Simulation summary

Au2Ba2PdSr2 (space group C2/m, no. 12)
functional: DFT-r2SCAN
real part of the dielectric function at 633 nm: -3.6
Im(ε) at 633 nm: 8.5

FeLi2O8Rh3 (space group R-3m, no. 166)
functional: r²SCAN+U
real part of the dielectric function at 633 nm: 6.3
Im(ε) at 633 nm: 0.50

GaIrPdZr (space group I-4m2, no. 119)
functional: DFT-r2SCAN
real part of the dielectric function at 633 nm: 9.1
Im(ε) at 633 nm: 28

Pd2SnY (space group P6_3/mmc, no. 194)
functional: DFT-r2SCAN
real part of the dielectric function at 633 nm: -5.5
Im(ε) at 633 nm: 5.5

GeIr2Sr2 (space group C2/c, no. 15)
functional: DFT-r2SCAN
real part of the dielectric function at 633 nm: 6.7
Im(ε) at 633 nm: 15

AuSbTeO6 (space group P-31c)
functional: DFT-r2SCAN
real part of the dielectric function at 633 nm: 4.1
Im(ε) at 633 nm: 1.8

W3Mo (space group Immm)
functional: DFT-r2SCAN
real part of the dielectric function at 633 nm: 5.9
Im(ε) at 633 nm: 27

N2STi4Zn (space group P-6m2, no. 187)
functional: DFT-r2SCAN
real part of the dielectric function at 633 nm: -0.16
Im(ε) at 633 nm: 19

Co4Ge6Sr (space group I-42m, no. 121)
functional: DFT-r2SCAN
real part of the dielectric function at 633 nm: 17
Im(ε) at 633 nm: 26

Ga9Ir2Mg3 (space group Immm, no. 71)
functional: DFT-r2SCAN
real part of the dielectric function at 633 nm: 0.42
Im(ε) at 633 nm: 28

CuMgZn11 (space group C2/m, no. 12)
functional: DFT-r2SCAN
real part of the dielectric function at 633 nm: -25
Im(ε) at 633 nm: 27

Co2Sc2Si (space group Immm, no. 71)
functional: DFT-r2SCAN
real part of the dielectric function at 633 nm: 3.9
Im(ε) at 633 nm: 21

Al3Ir2Mg2 (space group C2/m, no. 12)
functional: DFT-r2SCAN
real part of the dielectric function at 633 nm: -3.2
Im(ε) at 633 nm: 11

La4W3N10 (space group I4/mmm)
functional: DFT-r2SCAN
real part of the dielectric function at 633 nm: 11
Im(ε) at 633 nm: 7.8

AlMg14Sb (space group Amm2, no. 38)
functional: DFT-r2SCAN
real part of the dielectric function at 633 nm: -31
Im(ε) at 633 nm: 15

Ir4Si3TiY2 (space group P-4m2, no. 115)
functional: DFT-r2SCAN
real part of the dielectric function at 633 nm: 8.8
Im(ε) at 633 nm: 15